DFT results

tetragonal MgCaGe2P4 (I-4)
functional: r2SCAN+SOC
volume of the conventional unit cell: 365.7 Å³
number of formula units Z: 2

tetragonal Y2Cu4Ga3Sn (P-4m2)
functional: r²SCAN
conventional cell volume (Z = 1): 175.9 Å³

hexagonal Ni2GaSb (P-6m2)
functional: TM
volume of the unit cell (Z = 1): 60.90 Å³

orthorhombic Sn3ZnO4 (Amm2)
functional: r2SCAN+rVV10
unit-cell volume (Z = 2): 272.9 Å³
volume per atom: 17.06 Å³